Compound  Space group  Theory  Result
Mo2Nb3W  No. 74  r²SCAN  volume of the conventional unit cell 401.3 Å³; number of atoms in the cell 24; volume per atom 16.72 Å³
Al3P2As  P3m1  r²SCAN  cell volume (Z = 1) 127.5 Å³
Li2MgSnTe4  No. 82  HSE  unit-cell volume 525.6 Å³; number of atoms in the cell 16
Na3AlTe3  Pnma  r2SCAN+rVV10  cell volume V (Z = 4) 818.2 Å³
Cu5PPd  No. 123  GGA-PBEsol  unit cell volume 89.46 Å³; number of formula units Z 1
Al2Pt2Rh  No. 65  PET-OMat-S (machine-learned potential)  cell volume 148.1 Å³; number of atoms in the cell 10
HfO8Ti2Zr  No. 1  PET-OMAD-S (machine-learned potential)  unit-cell volume 126.0 Å³; number of formula units Z 1; volume per atom 10.50 Å³
BaGeMg  No. 129  r²SCAN  volume of the conventional unit cell 172.5 Å³; number of formula units Z 2
Ba4GeO8Si  No. 31  rigid-ion Morse (force field)  cell volume 476.6 Å³; number of formula units Z 2
S4SnZr  No. 115  GGA-PBEsol  volume of the conventional unit cell 126.0 Å³; number of atoms in the cell 6
Hf3AlP  Cmcm  HSE  unit cell volume 396.0 Å³; number of atoms in the cell 20
MgPt3  No. 65  r²SCAN  unit-cell volume (Z = 2) 122.0 Å³